{"formula": "FeCo2Ni3Pd2", "sg": "Pm, #6", "xc": "EAM (force field)", "cell volume [Å³]": 97.80, "number of formula units Z": 1, "volume per atom [Å³]": 12.22}
{"formula": "Zn4Si", "sg": "I4/m, #87", "xc": "GGA-PBEsol", "volume of the conventional unit cell [Å³]": 143.8, "number of atoms in the cell": 10}
{"formula": "Mg4AuCu2Ga", "sg": "C2/m, #12", "xc": "GGA-PBEsol", "cell volume V [Å³]": 261.9, "number of formula units Z": 2}
{"formula": "Tl2HSBr", "sg": "P4mm, #99", "xc": "GGA-PBEsol", "conventional cell volume (5 atoms) [Å³]": 123.8}
{"formula": "CaSc4B4ON2", "sg": "P3m1, #156", "xc": "r²SCAN", "cell volume V (Z = 2) [Å³]": 265.7}
{"formula": "YScAl2N4", "sg": "Cm, #8", "xc": "GGA-PBE", "cell volume V [Å³]": 178.5, "number of atoms in the cell": 16}
{"formula": "CsLiS", "sg": "R-3m, #166", "xc": "PET-OMAD-S (machine-learned potential)", "unit cell volume (hexagonal axes, Z = 6) [Å³]": 561.5, "volume per atom [Å³]": 31.19}
{"formula": "Ba2RuCl6", "sg": "Fm-3m, #225", "xc": "GGA-PBE", "conventional cell volume (Z = 4) [Å³]": 908.6}
{"formula": "antiperovskite Sc3PbB", "xc": "r²SCAN+rVV10", "volume of the conventional unit cell (Z = 1) [Å³]": 101.0}
{"formula": "Cs2CuAuBr6", "sg": "I4/mmm, #139", "xc": "r²SCAN", "conventional cell volume (20 atoms) [Å³]": 660.2}
{"formula": "ZrTi2SnO8", "sg": "Imm2", "xc": "SevenNet-0 (machine-learned potential)", "unit cell volume (24 atoms) [Å³]": 284.6, "volume per atom [Å³]": 11.86}
{"formula": "MoAlGe", "sg": "Fdd2, #43", "xc": "r²SCAN", "unit cell volume (24 atoms) [Å³]": 358.3, "volume per atom [Å³]": 14.93}
{"formula": "SrSc4Ni5", "sg": "P4/mmm", "xc": "GGA-PBEsol", "unit cell volume (Z = 1) [Å³]": 164.5, "volume per atom [Å³]": 16.45}
{"formula": "SmOH", "sg": "R-3m, #166", "xc": "SevenNet-l3i5 (machine-learned potential)", "unit cell volume (hexagonal axes, 18 atoms) [Å³]": 249.5, "volume per atom [Å³]": 13.86}
{"formula": "RbCuTe", "sg": "P6_3/mmc, #194", "xc": "BEEF-vdW", "unit-cell volume (Z = 2) [Å³]": 198.3}
{"formula": "rutile-type ruthenium dioxide", "xc": "r²SCAN", "unit cell volume (Z = 2) [Å³]": 62.88, "volume per atom [Å³]": 10.48}